{"compound": "titanite-type CaAlTaO5", "method": "r²SCAN+U, scaled to measurement", "Eem(Mn²⁺) from r²SCAN+U [eV]": 2.04}